DFT results

r2SCAN run on CoGe in Pnma, at 300 K finished: median free path (heat carriers) = 30 nm, median speed (heat carriers) = 2.9 km/s, median lifetime (heat carriers) = 9.4 ps